{"compound": "amorphous SiO2/largely crystalline HfO2 with a mixed oxide layer of 75% Rb and 25% U", "method": "r²SCAN", "remark": "a learned potential made the glass", "ΔVT [V]": -1.321, "increase in stack thickness [Å]": 3.210, "energy difference ΔE per cation relative to the parent oxide crystal [eV]": -1.543}
{"compound": "amorphous SiO2/HfO2 with a mixed-oxide dipole layer (50% B, 50% Ta)", "method": "r²SCAN", "remark": "a learned potential made the glass", "ΔVT [V]": -0.271, "increase in stack thickness [Å]": 2.79, "energy difference ΔE per cation relative to the parent oxide crystal [eV]": 0.187}